Calculated properties

Q: What does rVV10 give for orthorhombic CaO$_{4}$Br$_{2}$ (Ccce)?
A: The cell volume V (28 atoms) is 447.5 Å³.

Task: estimate the r2SCAN result for rhombohedral Sc$_{3}$Zr$_{5}$Ga$_{2}$C$_{5}$Br (R3m).
Answer: cell volume V (hexagonal axes) 769.0 Å³ and number of formula units Z 3

Task: estimate the r2SCAN result for orthorhombic PdB (Cmcm).
Answer: cell volume V 83.49 Å³ and number of formula units Z 4

Task: estimate the BEEF-vdW result for rhombohedral Zr$_{2}$InC (R3m).
Answer: cell volume V (hexagonal axes, Z = 3) 223.3 Å³ and volume per atom 18.61 Å³

Q: What does PBEsol give for tetragonal TaRhCoZn (I$\bar{4}$m2)?
A: The cell volume V is 107.3 Å³ and the number of atoms in the cell is 8.

Q: What does r2SCAN give for rhombohedral Cd$_{3}$Hg$_{2}$Te$_{5}$ (R3m)?
A: The cell volume V (hexagonal axes) is 1060 Å³ and the number of formula units Z is 3.

Q: What does r2SCAN give for orthorhombic ZrTaN$_{3}$ (Ibca)?
A: The cell volume V is 984.8 Å³, the number of formula units Z is 16 and the volume per atom is 12.31 Å³.

Task: estimate the r2SCAN+rVV10 result for tetragonal AcHgBi$_{2}$ (P4/mmm).
Answer: cell volume V (4 atoms) 123.8 Å³

Task: estimate the r2SCAN result for Li3PdH3 (P4/mmm).
Answer: cell volume V (Z = 2) 129.4 Å³ and volume per atom 9.240 Å³

Task: estimate the OFR2 result for LaPtAlO6 (P312).
Answer: cell volume V 115.4 Å³ and number of formula units Z 1

Q: What does r2SCAN give for tetragonal TiGa$_{6}$ (I4/mmm)?
A: The cell volume V is 926.8 Å³, the number of atoms in the cell is 56 and the volume per atom is 16.55 Å³.

Q: What does r2SCAN give for tetragonal Ta$_{3}$W$_{2}$AuSb (I4/mmm)?
A: The cell volume V is 534.8 Å³ and the number of atoms in the cell is 28.

Task: estimate the r2SCAN+rVV10 result for CuSe2Cl (P21).
Answer: cell volume V (8 atoms) 195.4 Å³ and volume per atom 24.42 Å³

Q: What does r2SCAN give for tetragonal Sc$_{5}$Pd$_{4}$Al (P4/mmm)?
A: The cell volume V is 182.2 Å³, the number of atoms in the cell is 10 and the volume per atom is 18.22 Å³.

Q: What does PBEsol give for orthorhombic ordered TiNiGe$_{0.5}$Si$_{0.5}$ (Pmc2$_{1}$)?
A: The cell volume V is 157.7 Å³ and the number of atoms in the cell is 12.

Q: What does PBEsol give for Ta3W2Nb (P4/mmm)?
A: The cell volume V is 101.1 Å³ and the number of formula units Z is 1.

Q: What does HSE06 give for orthorhombic TiMoN (Pmn2$_{1}$)?
A: The cell volume V is 70.63 Å³ and the number of atoms in the cell is 6.

Task: estimate the rev-vdW-DF2 result for monoclinic Rb$_{2}$AsGeH (P2$_{1}$/m).
Answer: cell volume V (10 atoms) 282.8 Å³

Task: estimate the MACE-MPA-0 (machine-learned potential) result for monoclinic GdPtAl$_{4}$Ge$_{2}$ (C2/m).
Answer: cell volume V 316.7 Å³, number of formula units Z 2 and volume per atom 19.80 Å³

Q: What does r2SCAN+rVV10 give for SrPbI4 (Imma)?
A: The cell volume V is 1082 Å³, the number of atoms in the cell is 24 and the volume per atom is 45.09 Å³.

Q: What does optB88-vdW give for beta-SeO$_{2}$?
A: The cell volume V (12 atoms) is 172.1 Å³ and the volume per atom is 14.34 Å³.

Task: estimate the r2SCAN result for rocksalt DyAs.
Answer: cell volume V 195.3 Å³, number of atoms in the cell 8 and volume per atom 24.41 Å³

Q: What does MS2 give for orthorhombic ordered BaSn$_{0.5}$Ge$_{0.5}$ (Amm2)?
A: The cell volume V is 288.8 Å³ and the number of atoms in the cell is 8.

Q: What does SCAN+rVV10 give for cubic Ta$_{3}$Ru (Fm$\bar{3}$m)?
A: The cell volume V (Z = 4) is 259.4 Å³ and the volume per atom is 16.21 Å³.

Task: estimate the PBEsol result for monoclinic Be$_{2}$Zn$_{2}$Te$_{3}$Se (Pm).
Answer: cell volume V 188.1 Å³ and number of formula units Z 1

Task: estimate the PBE result for L12 Pt$_{3}$In.
Answer: cell volume V (4 atoms) 66.38 Å³ and volume per atom 16.59 Å³

Task: estimate the r2SCAN result for cubic AgMoO$_{3}$ (F$\bar{4}$3m).
Answer: cell volume V (Z = 16) 1109 Å³

Q: What does vdW-DF3-opt1 give for V (Im-3m)?
A: The cell volume V (2 atoms) is 25.93 Å³.

Q: What does PET-OMat-S (machine-learned potential) give for Ta2NbMoCo8 (P3m1)?
A: The cell volume V is 149.9 Å³, the number of atoms in the cell is 12 and the volume per atom is 12.49 Å³.

Task: estimate the SCAN result for ScAlN2 (P4/mmm).
Answer: cell volume V 40.11 Å³ and number of formula units Z 1

Q: What does MACE-MPA-0 (machine-learned potential) give for rhombohedral Cd$_{2}$Zn$_{5}$O$_{7}$ (R3m)?
A: The cell volume V (hexagonal axes) is 571.8 Å³, the number of formula units Z is 3 and the volume per atom is 13.61 Å³.

Q: What does r2SCAN give for rhombohedral AlBN$_{2}$ (R3m)?
A: The cell volume V (hexagonal axes, Z = 6) is 195.9 Å³ and the volume per atom is 8.163 Å³.